Crystal; Space group; Functional; Result
rhombohedral CrBO3; R-3c; r2SCAN+U; magnetisation 0.81 T
rhombohedral Cs2TlVF6; R-3m; r2SCAN+U; magnetisation 0.12 T
triclinic Na6AuF12; P-1; r²SCAN; magnetisation 0.045 T
monoclinic Fe2Pd5; C2/c; r²SCAN; "magnetisation 0.96 T; spin polarisation at Fermi level -66 %"